Simulation summary

Crystal  Symmetry  Method  Result
hexagonal ClCr3O12Sr5  P6_3  r²SCAN+U  volume of the unit cell (Z = 2) 650.2 Å³
rhombohedral EuSSi62  R3m  r2SCAN  volume of the unit cell (hexagonal axes) 3921 Å³; number of formula units Z 3
cubic CoGeTa  F-43m  r2SCAN  volume of the unit cell (Z = 4) 181.7 Å³
rock-salt calcium oxide  -  BEEF-vdW  volume of the unit cell (8 atoms) 114.3 Å³; volume per atom 14.29 Å³
vacancy-ordered double perovskite cesium hexachlorostannate  -  PBEsol+D3  volume of the unit cell 1030 Å³; number of formula units Z 4
A15 IrMo3  -  PET-MAD-S 1.6 (machine-learned potential)  volume of the unit cell 122.3 Å³; number of formula units Z 2; volume per atom 15.29 Å³
monoclinic Cs2SeSiTe2  C2/m  r²SCAN+rVV10  volume of the unit cell 998.4 Å³; number of formula units Z 4
cubic Hf3Pt  Pm-3n  PET-MAD-S 1.6 (machine-learned potential)  volume of the unit cell 155.9 Å³; number of atoms in the cell 8
monoclinic FeNaP2Ru  C2  PET-OMat-S (machine-learned potential)  volume of the unit cell (30 atoms) 441.9 Å³
orthorhombic Ag3Al6Nb4Si3  Pmm2  PBE  volume of the unit cell (16 atoms) 261.1 Å³; volume per atom 16.32 Å³
orthorhombic barium titanate  -  PBE  volume of the unit cell (Z = 2) 134.9 Å³
CdBe3Te4  P-43m  r2SCAN  volume of the unit cell 205.0 Å³; number of formula units Z 1; volume per atom 25.63 Å³
cubic Al3Rh  Pm-3n  TM  volume of the unit cell 114.9 Å³; number of atoms in the cell 8
VMoAl  P3m1  r2SCAN  volume of the unit cell (Z = 1) 43.77 Å³; volume per atom 14.59 Å³
tetragonal ordered Rb0.5Li0.5I  P4/mmm  rev-vdW-DF2  volume of the unit cell (4 atoms) 164.0 Å³
monoclinic Ca4PtZn  C2/c  r2SCAN  volume of the unit cell (Z = 4) 717.1 Å³; volume per atom 29.88 Å³